PBEsol predicts that orthorhombic Al3 Zn3 Zr2 (space group Pmmm) has a lowest optical phonon at the zone centre (negative if imaginary) of 117.7 cm⁻¹.
r2SCAN+rVV10 predicts that triclinic Cu1 P15(1-10) surface (space group P-1) (2 P termination above P) has a surface energy of 0.23 J/m².
r2SCAN gives trigonal Pb3 Se2 Te1 (space group P-3m1) a lowest optical phonon at the zone centre (negative if imaginary) of 20.79 cm⁻¹.
r2SCAN gives cubic Al1 Ba2 O6 Sb1 (space group Fm-3m) an electron Frohlich coupling of 1.34, an electron polaron binding of 99 meV, an electron polaron mass of 0.36 m_e, a hole Frohlich coupling of 3.23, a hole polaron binding of 244 meV and a hole polaron mass of 3.6 m_e.
r2SCAN with HSE06 band edges gives N on O's site in akimotoite (MgSiO3) (space group R-3) a zero phonon line (electron capture at charge 0) of 4.82 eV, a relaxation energy (electron capture at charge 0) of 1.37 eV, a mean phonon energy (electron capture at charge 0) of 85 meV, a lower bound on the Huang Rhys factor (electron capture at charge 0) of 16.1 and an emission peak if radiative (electron capture at charge 0) of 3.45 eV.
r2SCAN gives α-P3N5 (space group C2/c) a rms displacement along one axis at 0 K (P) of 0.037 Å and a rms displacement along one axis at 0 K (N) of 0.057 Å.
r2SCAN+rVV10 gives NiGe(001)/MnTiO3(01-12) a shortest distance across of 1.87 Å and an interface dipole of 0.503 eV.
SCAN+rVV10 predicts that RhClI2 (space group C2/m) has a volume of 29.5 Å³ per atom.